First-principles data

Calculations on hexagonal Gd2O3 (space group P-3m1, #164) with r²SCAN yield a volume of the unit cell of 70.95 Å³ and a number of formula units Z of 1.

With r2SCAN+rVV10, we obtain for Li2InSbI6 (space group R-3, #148) a volume of the unit cell (hexagonal axes, Z = 3) of 1130 Å³.

With r2SCAN+rVV10, we obtain for Rb2CrSe2 (space group Immm) a volume of the unit cell (Z = 2) of 300.2 Å³.

With optB86b-vdW, we obtain for alpha-Bi2O3 a volume of the unit cell (Z = 4) of 330.2 Å³.

Calculations on Ag2Li3Cl4Br (space group R3m, #160) with PBEsol yield a volume of the unit cell (hexagonal axes) of 700.4 Å³ and a number of atoms in the cell of 30.

Calculations on ordered Si1.5Ge1.5N4 (space group C2, #5) with LDA yield a volume of the unit cell of 283.7 Å³, a number of atoms in the cell of 28 and a volume per atom of 10.13 Å³.

Calculations on RbK2VO4 (space group Pnma, #62) with r²SCAN yield a volume of the unit cell of 572.5 Å³, a number of atoms in the cell of 32 and a volume per atom of 17.89 Å³.

With LDA, we obtain for Li2Zn2AlSb (space group R3m) a volume of the unit cell (hexagonal axes) of 316.7 Å³, a number of formula units Z of 3 and a volume per atom of 17.59 Å³.

Calculations on V2Mo2O11 (space group P1, #1) with r2SCAN+rVV10 yield a volume of the unit cell of 197.8 Å³ and a number of formula units Z of 1.

Calculations on Sr3IrO6 (space group Fddd, #70) with r2SCAN+rVV10 yield a volume of the unit cell (320 atoms) of 4650 Å³.

Calculations on NbWS4 (space group P2/m) with r2SCAN+rVV10 yield a volume of the unit cell (6 atoms) of 113.8 Å³ and a volume per atom of 18.96 Å³.

Calculations on He (space group P63/mmc, #194) with r2SCAN+D4 (remark: doubtful: the cell may not be fully relaxed) yield a volume of the unit cell (2 atoms) of 37.06 Å³.

With TPSS, we obtain for L12 TiPt3 a volume of the unit cell (Z = 1) of 60.44 Å³.

Calculations on BaAu2Sn2 (space group I4/mmm) with PBEsol yield a volume of the unit cell of 257.3 Å³ and a number of atoms in the cell of 10.

Calculations on ZrWGe (space group P4/nmm, #129) with r²SCAN yield a volume of the unit cell (6 atoms) of 106.5 Å³ and a volume per atom of 17.75 Å³.

With r2SCAN+U, we obtain for Bi2NpO6 (space group Pnnm) a volume of the unit cell (18 atoms) of 305.6 Å³ and a volume per atom of 16.98 Å³.

Calculations on Hf4C3O (space group Cmmm) with r²SCAN yield a volume of the unit cell (16 atoms) of 196.6 Å³.

With r2SCAN+rVV10, we obtain for Al3SbP2 (space group P-421m, #113) a volume of the unit cell (Z = 4) of 551.3 Å³.

Calculations on AgCoF5 (space group C2/m) with r2SCAN+U yield a volume of the unit cell (14 atoms) of 198.5 Å³.

With PBEsol, we obtain for YSc3O8 (space group Cm, #8) a volume of the unit cell of 263.2 Å³ and a number of atoms in the cell of 24.

Calculations on Ta7Mo (space group Cmmm, #65) with LDA yield a volume of the unit cell (16 atoms) of 271.8 Å³ and a volume per atom of 16.99 Å³.

Calculations on Sc2Al3B3N8 (space group Pm, #6) with PBEsol yield a volume of the unit cell of 150.8 Å³, a number of formula units Z of 1 and a volume per atom of 9.425 Å³.

Calculations on Ba3ZnMn2O6 (space group C2) with HSE06 yield a volume of the unit cell of 415.0 Å³, a number of atoms in the cell of 24 and a volume per atom of 17.29 Å³.

Calculations on Ta2Pt (space group I4/mcm, #140) with SOGGA yield a volume of the unit cell of 206.1 Å³ and a number of formula units Z of 4.

With r²SCAN, we obtain for ScTiBe2Ge2 (space group P-3m1, #164) a volume of the unit cell (Z = 1) of 86.28 Å³.

With r²SCAN, we obtain for Sr5Au2 (space group C2/c) a volume of the unit cell (Z = 4) of 1100 Å³.

Calculations on Sr12Si3GeO4 (space group Pm, #6) with PET-OMat-S (machine-learned potential) yield a volume of the unit cell of 523.7 Å³, a number of formula units Z of 1 and a volume per atom of 26.18 Å³.

Calculations on NbAs (space group P-6m2, #187) with PBE yield a volume of the unit cell of 35.53 Å³ and a number of formula units Z of 1.

With r²SCAN, we obtain for WCo2Rh (space group Ama2, #40) a volume of the unit cell of 200.3 Å³ and a number of atoms in the cell of 16.

With SOGGA, we obtain for YRu2GeP (space group I4mm) a volume of the unit cell (Z = 2) of 161.0 Å³ and a volume per atom of 16.10 Å³.

Calculations on Ag2HfSiO5 (space group P21/c, #14) with r²SCAN yield a volume of the unit cell of 910.8 Å³ and a number of atoms in the cell of 72.

With BLYP, we obtain for CsH (space group R3m, #160) a volume of the unit cell (hexagonal axes, Z = 6) of 427.0 Å³.